Mo8Se3Te [P3m1, #156] by PBE+D3(BJ) => volume of the conventional unit cell 201.1 Å³, number of formula units Z 1, volume per atom 16.76 Å³
dihafnium selenide (Hf2Se) [P6_3/mmc, #194] by CHGNet 0.3.0 (machine-learned potential) => unit cell volume 126.0 Å³, number of formula units Z 2
Ca2La2MgTi3O12 [P1, #1] by HSE => cell volume V (Z = 1) 233.6 Å³
Ta2NbBi [I4/mmm] by r2SCAN+rVV10 => conventional cell volume (32 atoms) 705.3 Å³, volume per atom 22.04 Å³
RbSmS2 [R-3m, #166] by r2SCAN+rVV10 => volume of the conventional unit cell (hexagonal axes, Z = 3) 338.0 Å³
AgAlSiSe4 [I-4] by AM05 => volume of the conventional unit cell (14 atoms) 339.7 Å³, volume per atom 24.26 Å³
Sr5Cd2Se7 [C2/m] by r2SCAN+rVV10 => cell volume V 785.4 Å³, number of formula units Z 2, volume per atom 28.05 Å³
Zr5Te4 [I4/m, #87] by r²SCAN => conventional cell volume 457.8 Å³, number of formula units Z 2
Sn3C2Ge [P3m1] by r²SCAN => unit cell volume 246.1 Å³, number of formula units Z 2
ordered GaTe0.75Se0.25 [Pm, #6] by rVV10 => unit-cell volume 241.6 Å³, number of atoms in the cell 8, volume per atom 30.20 Å³
tantalum phosphide (TaP) [I4_1md, #109] by PET-MAD-S 1.6 (machine-learned potential) => unit-cell volume 125.5 Å³, number of atoms in the cell 8, volume per atom 15.69 Å³
lithium perchlorate (LiClO4) [Pnma, #62] by vdW-DF-cx => unit cell volume (Z = 4) 289.9 Å³, volume per atom 12.08 Å³
Heusler Co2ZnGe by GGA-PBE => unit-cell volume (16 atoms) 189.8 Å³, volume per atom 11.86 Å³
Sc2Fe3Si5 [P4/mnc] by r²SCAN => volume of the unit cell 534.0 Å³, number of formula units Z 4
In2AlGaSe4 [C2] by MACE-MPA-0 (machine-learned potential) => unit cell volume 452.9 Å³, number of formula units Z 2
Ce2Zn2Al4SiGe [Amm2, #38] by HSE (remark: doubtful) => volume of the conventional unit cell 388.2 Å³, number of formula units Z 2
Ti2Mn2Pt2AlGe [P-4m2] by HSE => volume of the unit cell 109.6 Å³, number of atoms in the cell 8, volume per atom 13.70 Å³
CeFe2Mg3 [P6/mmm] by PET-OMat-S (machine-learned potential) => volume of the unit cell (Z = 1) 120.2 Å³
copper(I) selenide (Cu2Se) [Pn-3m, #224] by GGA-PBEsol => cell volume V 136.5 Å³, number of atoms in the cell 6
MgHg5O6 [Cm, #8] by GGA-PBE => cell volume 417.3 Å³, number of atoms in the cell 24
PdIn [C2/m, #12] by r²SCAN => conventional cell volume 373.4 Å³, number of atoms in the cell 20
GeSiC2 [P-6m2, #187] by GFN1-xTB (tight binding) (remark: doubtful: it relaxed to a cell whose proportions differ from the given one's by over 8%) => unit-cell volume 72.97 Å³, number of formula units Z 1
Ca2MoH6 [Fm-3m, #225] by r²SCAN => unit cell volume 410.0 Å³, number of formula units Z 4
ZrGeSb [P4/nmm] by GGA-PBEsol => unit cell volume (Z = 2) 123.4 Å³